* Mn3FeP4 (Pm): r2SCAN meta-GGA bulk modulus 128 GPa